Q: What does MACE-MPA-0 (machine-learned potential) give for Bi2InGaO6 (P-6m2)?
A: The unit cell volume is 147.3 Å³ and the number of atoms in the cell is 10.

Q: What does rVV10 give for C$_2$N$_4$O$_4$S$_3$ (C2/c, No. 15)?
A: The unit cell volume (Z = 4) is 772.0 Å³.

Task: estimate the PBEsol result for SrAl$_2$SnO$_6$ (R32, No. 155).
Answer: conventional cell volume (hexagonal axes) 312.1 Å³ and number of atoms in the cell 30

Q: What does r2SCAN give for Tl$_2$PbNp$_3$O$_{12}$ (R$\bar{3}$m, No. 166)?
A: The unit cell volume (hexagonal axes) is 922.9 Å³ and the number of formula units Z is 3.

Task: estimate the PBEsol result for ZrCo$_4$Cu (F$\bar{4}$3m, No. 216).
Answer: unit cell volume (Z = 4) 293.2 Å³

Q: What does r2SCAN give for Mg$_2$Fe$_2$Ge$_2$N (C2/m, No. 12)?
A: The cell volume is 204.0 Å³ and the number of formula units Z is 2.

Q: What does r2SCAN give for GaPO4 (P-43m)?
A: The volume of the unit cell is 58.92 Å³ and the number of formula units Z is 1.

Q: What does r2SCAN give for Ta$_2$Ni$_9$Zn (R$\bar{3}$m, No. 166)?
A: The volume of the unit cell (hexagonal axes) is 419.8 Å³ and the number of atoms in the cell is 36.

Task: estimate the MACE-MPA-0 (machine-learned potential) result for iron(III) vanadate (Cmmm, No. 65).
Answer: volume of the unit cell 126.5 Å³ and number of formula units Z 2

Q: What does r2SCAN give for In4N2PAs (P-42m)?
A: The volume of the unit cell (Z = 1) is 166.1 Å³ and the volume per atom is 20.76 Å³.

Task: estimate the HSE06 result for MgZn2Te3 (Cc).
Answer: cell volume 733.4 Å³, number of atoms in the cell 24 and volume per atom 30.56 Å³

Q: What does r2SCAN give for Ca2Au4Zn3 (Cmce)?
A: The volume of the conventional unit cell is 695.9 Å³ and the number of atoms in the cell is 36.

Q: What does BLYP give for GeSiO4 (Cmmm)?
A: The volume of the conventional unit cell (12 atoms) is 111.5 Å³.

Task: estimate the LDA result for L12 TaIr$_3$ (Pm$\bar{3}$m, No. 221).
Answer: unit cell volume (Z = 1) 57.33 Å³ and volume per atom 14.33 Å³

Q: What does MACE-MPA-0 (machine-learned potential) give for zinc-blende GaSb (F-43m)?
A: The unit cell volume (Z = 4) is 238.7 Å³.

Task: estimate the r2SCAN result for RbKH$_2$S$_2$O$_6$ (P1, No. 1).
Answer: conventional cell volume 170.4 Å³ and number of formula units Z 1

Task: estimate the PBE result for Cu$_2$GaAlO$_4$ (P$\bar{3}$m1, No. 164).
Answer: volume of the unit cell 87.04 Å³, number of formula units Z 1 and volume per atom 10.88 Å³

Task: estimate the r²SCAN+SOC result for In$_2$LuAlSe$_6$ (R3, No. 146).
Answer: unit cell volume (hexagonal axes, 30 atoms) 741.2 Å³

Q: What does MACE-MPA-0 (machine-learned potential) give for ZrFe6Si3Ge3 (P3m1) (remark: not the ground state)?
A: The unit cell volume is 169.7 Å³ and the number of atoms in the cell is 13.

Task: estimate the r2SCAN result for Co3InN (Pm-3m).
Answer: unit-cell volume (Z = 1) 55.80 Å³ and volume per atom 11.16 Å³

Task: estimate the PBE result for InI (F-43m).
Answer: unit-cell volume 488.5 Å³, number of atoms in the cell 8 and volume per atom 61.06 Å³

Task: estimate the GAM result for scandium sesquiselenide (C2/m, No. 12).
Answer: cell volume (Z = 4) 513.1 Å³

Task: estimate the r2SCAN result for Tm$_3$InS$_6$ (Pnnm, No. 58).
Answer: unit cell volume 824.8 Å³ and number of formula units Z 4

Q: What does r2SCAN give for NiCu3Al4 (Cmmm)?
A: The conventional cell volume is 200.7 Å³, the number of atoms in the cell is 16 and the volume per atom is 12.54 Å³.

Q: What does r2SCAN give for Cd$_2$HgTe$_3$ (Pmn2$_1$, No. 31)?
A: The unit cell volume is 424.0 Å³ and the number of atoms in the cell is 12.

Q: What does HSE06+D3(BJ) give for Hf4Au4BiSb3 (Fmm2)?
A: The unit cell volume is 1062 Å³ and the number of atoms in the cell is 48.

Q: What does SCAN give for alpha′-FeCo?
A: The unit cell volume (Z = 1) is 22.44 Å³ and the volume per atom is 11.22 Å³.

Q: What does r²SCAN+rVV10 give for UCl4F (I4/m)?
A: The unit cell volume (12 atoms) is 328.2 Å³.

Q: What does PBEsol give for LiAsCl$_6$ (R$\bar{3}$, No. 148)?
A: The cell volume (hexagonal axes, Z = 3) is 530.9 Å³.

Task: estimate the AM05 result for Fe2P (P-62m).
Answer: unit cell volume 94.23 Å³, number of atoms in the cell 9 and volume per atom 10.47 Å³

Task: estimate the PBEsol result for YZnSn2 (P4/nmm).
Answer: conventional cell volume (Z = 2) 179.2 Å³

Task: estimate the r²SCAN0 result for lanthanum calcium oxoborate (Cm, No. 8).
Answer: cell volume V 460.4 Å³, number of formula units Z 2 and volume per atom 12.79 Å³